LaRhCuGaSn [P4/nmm] by r2SCAN → number of electrons in occupied 3d states per Cu atom 9.7, E$_F$-referenced center of mass of the occupied Cu 3d partial DOS -3.05 eV, number of electrons in occupied 4s states per Ga atom 1.2, E$_F$-referenced center of mass of the occupied Ga 4s partial DOS -6.75 eV, number of electrons in occupied 4p states per Ga atom 1.9, E$_F$-referenced center of mass of the occupied Ga 4p partial DOS -3.02 eV
Hf$_4$Al$_2$CN [P$\bar{3}$m1] by r2SCAN → electronic density of states N(E$_F$) with SO coupling 0.37 per eV per atom, E$_{coh}$ with spin-orbit coupling 6.43 eV per atom
CuBSeS [I2$_1$2$_1$2$_1$] by r2SCAN+SOC → S$_a$ (undoped, 900 K) -487 uV/K, intrinsic S$_{bb}$(900 K) -543 uV/K, undoped c-axis Seebeck coefficient at 900 K -640 uV/K
L12 NbRu$_3$ by r2SCAN → mean onsite force constant of the niobium atoms 133 N/m, mean onsite force constant of the ruthenium atoms 151 N/m
Cu$_2$SiTe$_2$Se [Cmc2$_1$] by r2SCAN → energy above the ground-state hull 65 meV atom⁻¹, cohesive energy 3.41 eV per atom, calculated density 5.61 g/cc, formation enthalpy with spin-orbit coupling -0.152 eV per atom
Ba3HoO9Ru2 [P63/mmc] by r2SCAN and HSE06 → highest infrared-active longitudinal optical mode frequency 735 cm-1
cobalt disulfide [C2/m] by r2SCAN → net magnetization 0.00 Bohr magnetons per atom [experiment: CoS2 (Pa-3): saturation moment per atom 0.28 μB (ground state)]
NbIr [Pnma] by PBEsol → Debye temperature from elastic wave velocities 252.3 K
scandium chloride [R$\bar{3}$], at 300 kelvin by r2SCAN+rVV10 → a-axis lattice thermal conductivity 3.6 W/m·K, phonon thermal conductivity along b 3.6 W/m·K, c-axis phonon thermal conductivity k$_{ph}$ 0.82 W/m·K
hafnium triselenide [P2$_1$/m] by r2SCAN+SOC (remark: The undoped crystal's own electrons and holes change the coefficient by 10 μV/K or more up to 10¹⁹ per cm³ at 600 K and up to 10²⁰ at 900 K, and the second set's often at heavier doping and lower temperature too. Those values, of which some even have their sign reversed, hang on the gap, and on giving electrons and holes the same relaxation time. r2SCAN usually makes a gap too narrow. HSE06 gives these bands a gap of 0.79 eV) → intrinsic σ/τ at 300 K 0.0014 ×10¹⁸ per Ω m s, intrinsic σ/τ at 600 K 0.24 ×10¹⁸ per Ω m s, intrinsic σ/τ at 900 K 1.7 ×10¹⁸ per Ω m s
La$_4$BiSb$_2$As [P2/m] by r2SCAN+rVV10 → g(E$_F$) 0.062 per eV per atom
Mn$_3$Sn$_2$Ge [P6/mmm] by r2SCAN → electronic density of states N(E$_F$) with SO coupling 0.38 per eV per atom